ZrTi2N3 (space group I4/mmm) | DFT (PBEsol) | resistivity times mean free path, ρλ (along c) 15.46 10⁻¹⁶ Ω m²
Ruddlesden–Popper Cs2PbI2Cl2 | hybrid DFT (HSE06) | volume 45.1 Å³ per atom
Li2Cd2Zn (space group R-3m) | r²SCAN, for the best-conducting or the mean polarisation | energy of the lowest plasmon for the best-conducting or the mean polarisation 9.38 eV
IrCuAl2 (space group P4/mmm) | DFT (PBEsol) | elastic Debye temperature 408.9 K